With PBEsol, we obtain for MoCo₂Ni (space group No. 119) (remark: another spin order may be lower) a total magnetic moment of 1.25 μB/formula unit.